We ran r2SCAN on ScCu2Ag3 [Imm2] and found that its cell volume V is 194.8 Å³ and its number of atoms in the cell is 12. When tiemannite (HgSe) is calculated with PBEsol, the unit-cell volume (8 atoms) is 232.1 Å³. We ran HSE06 on Ag2CdSiSeTe3 [P1] and found that its volume of the conventional unit cell (16 atoms) is 483.3 Å³ and its volume per atom is 30.20 Å³. We ran MACE-MPA-0+D3(BJ) (machine-learned potential) on Hf2PtS6 [P-3m1] and found that its cell volume V is 183.5 Å³, its number of formula units Z is 1 and its volume per atom is 20.39 Å³. We ran HSE06 on Ru2FePd5 [I4/mmm] (remark: not the ground state; doubtful) and found that its unit cell volume is 234.4 Å³, its number of atoms in the cell is 16 and its volume per atom is 14.65 Å³. We ran vdW-DF-cx on CaNiCu2 [R3m] and found that its unit cell volume (hexagonal axes, Z = 3) is 205.4 Å³. When Rb2AgCuBr6 [I4/mmm] is calculated with r2SCAN+rVV10, the conventional cell volume is 570.0 Å³ and the number of atoms in the cell is 20. When Cu3Sb [Pm-3m] is calculated with PBEsol, the unit cell volume is 56.83 Å³ and the number of atoms in the cell is 4. When VNi6Ge6 [P6/mmm] is calculated with MACE-MPA-0 (machine-learned potential), the conventional cell volume is 171.2 Å³, the number of formula units Z is 1 and the volume per atom is 13.17 Å³. We ran PBEsol on HgCePd [P-62m] and found that its cell volume V (Z = 3) is 194.9 Å³. When xenotime-type ScPO4 is calculated with AM05, the unit cell volume (24 atoms) is 251.6 Å³. We ran PBEsol on face-centered cubic Ag and found that its unit-cell volume (4 atoms) is 66.66 Å³.